Simulation summary

compound, measured, theory, electronic dielectric constant, lattice contribution to the permittivity ε_latt, refractive index, optical birefringence, reflectance R (hν < E_g), electronic contribution to the polarizability [Å³ per formula unit]
WZ GaAs, "GaAs (cubic -43m, F-43m): refractive index = 3.6; GaAs (cubic, F-43m): electronic permittivity = 10.9", DFT (r2SCAN), 11.1, 1.86, 3.33, 0.051, 0.289, 8.37